| crystal | symmetry | case | method | result |
|---|---|---|---|---|
| Na2RuH6 | Cmcm | - | r²SCAN | electron effective mass m$_e$* along the c direction 0.32 m_0; electron m* (∥ a) 0.81 m_0; electron effective mass along the b axis 10 m_0 |
| Bi$_2$OSe$_2$ | P4/nmm | hole-type charge carriers | HSE06+SOC | thermopower at 900 K for a doping level of 1e+18 cm⁻³ -60 μV K⁻¹; thermopower at 900 K for a doping level of 1e+19 cm⁻³ 189 μV K⁻¹; thermopower at 900 K for a doping level of 1e+20 cm⁻³ 216 μV K⁻¹; thermopower at 900 K for a doping level of 1e+21 cm⁻³ 109 μV K⁻¹ |